DFT results

crystal  space group  measured  method  remark  result
KTbGeS$_{4}$  P2$_{1}$, monoclinic  -  hybrid DFT (HSE06)  -  electronic dielectric constant 4.42; index of refraction 2.10; double refraction 0.274; reflectance R (hν < E$_{g}$) 0.126; electronic dipole polarizability 22.1 Å³ per formula unit
KGdGeS$_{4}$  P2$_{1}$, monoclinic  -  hybrid DFT (HSE06)  -  electronic dielectric constant 4.43; index of refraction 2.10; double refraction 0.274; reflectance R (hν < E$_{g}$) 0.127; electronic dipole polarizability 22.3 Å³ per formula unit
SrAg$_{2}$NiF$_{6}$  P2$_{1}$/c, monoclinic  -  r2SCAN+U and HSE06  -  electronic dielectric constant 2.52; lattice contribution to the static dielectric constant 5.96; index of refraction 1.59; double refraction 0.012; reflectance R (hν < E$_{g}$) 0.052; electronic dipole polarizability 11.6 Å³ per formula unit
magnesium metagermanate  P2$_{1}$/m, monoclinic  MgGeO3 (phase not stated): refractive index = 1.759 (at 589 nm, greatest principal value)  hybrid DFT (HSE06)  -  electronic dielectric constant 2.86; index of refraction 1.69; double refraction 0.085; reflectance R (hν < E$_{g}$) 0.066; electronic dipole polarizability 5.42 Å³ per formula unit
KLaCu$_{2}$B$_{2}$S$_{6}$  P1, triclinic  -  hybrid DFT (HSE06)  -  electronic dielectric constant 4.57; min ω$_{opt}$(Γ) 41 cm^-1; highest phonon frequency at Γ with the non-analytical term correction 898 cm^-1
GaBF$_{4}$  I$\bar{4}$2m, tetragonal  -  DFT (r2SCAN)  has imaginary modes  electronic dielectric constant 2.29; index of refraction 1.51; double refraction 0.026; reflectance R (hν < E$_{g}$) 0.042; electronic dipole polarizability 6.61 Å³ per formula unit; frequency of the highest polar LO mode 1108 cm^-1
Ge2TeS  P21/m  -  DFT (r2SCAN)  -  electronic dielectric constant 23.5; index of refraction 4.85; double refraction 1.950; reflectance R (hν < E$_{g}$) 0.433; electronic dipole polarizability 21.3 Å³ per formula unit; frequency of the highest polar LO mode 301 cm^-1
rock-salt RbI  Fm-3m  electronic permittivity = 2.63 (NaCl type)  DFT (r2SCAN)  -  electronic dielectric constant 2.64
Zn$_{2}$Ti$_{3}$O$_{8}$  P6$_{3}$mc, hexagonal  -  hybrid DFT (HSE06)  -  electronic dielectric constant 4.67; index of refraction 2.16; double refraction 0.335; reflectance R (hν < E$_{g}$) 0.135; electronic dipole polarizability 18.6 Å³ per formula unit
KCuO  I4/mmm  -  hybrid DFT (HSE06)  -  electronic dielectric constant 3.22; index of refraction 1.80; double refraction 0.146; reflectance R (hν < E$_{g}$) 0.081; electronic dipole polarizability 5.96 Å³ per formula unit